At the SevenNet-0 (machine-learned potential) level, CoPt2Al4 (space group C2/m) shows a volume per atom of 15 Å3/atom.
According to r2SCAN meta-GGA, Cu4Ga3InY2 (space group P-4m2, No. 115) has a volume per atom of 18 Å3/atom.
According to HSEsol, η-diiron carbide (remark: doubtful) has a volume per atom of 9 Å3/atom.
At the r2SCAN meta-GGA level, AuBa2Pd2 (space group Immm, No. 71) shows a volume per atom of 26 Å3/atom.